Computed values

Compound & Symmetry & Theory & Net magnetic moment per formula unit [μB] \\
\hline
Mn$_{2}$Rb$_{3}$As$_{2}$Cl & I4mm, No. 107 & r2SCAN+rVV10 & 0.00 \\